Simulation summary

r2SCAN0 run on Y3Ga2InN6 [C2/m] finished: unit cell volume (Z = 2) = 303.0 Å³
DFT (PBEsol) run on Sr2NiAl2Ga [P-6m2] finished: unit cell volume = 145.9 Å³, number of formula units Z = 1, volume per atom = 24.31 Å³
PET-OMAD-S (machine-learned potential) run on WAlSe4 [Pmmm] finished: unit cell volume (12 atoms) = 259.3 Å³
r2SCAN meta-GGA run on Mg3Rh3Sn [R-3m] finished: unit cell volume (hexagonal axes) = 357.6 Å³, number of atoms in the cell = 21